Computed values

formula & symmetry & theory & result \\
\hline
C11H9O10 & R-3, no. 148 & DFT-r2SCAN & volume of the unit cell (hexagonal axes) 2322 Å³; number of atoms in the cell 180 \\
Ta4HfN4 & I4/m, no. 87 & DFT-PBEsol & unit-cell volume (Z = 2) 208.1 Å³ \\